Simulation summary

At the HSE level, CuIrPtS<sub>4</sub> [Imma, #74] shows a calculated E<sub>g</sub> (direct) of 0.92 eV, a calculated band gap with SOC of 0.93 eV and a calculated spin-orbit-corrected direct band-gap energy of 0.93 eV.
According to HSE, potassium strontium hexanitrocuprate(II) (K<sub>2</sub>SrCu(NO<sub>2</sub>)<sub>6</sub>) [Fmmm, #69] has a calculated E<sub>g</sub> (direct) of 2.86 eV.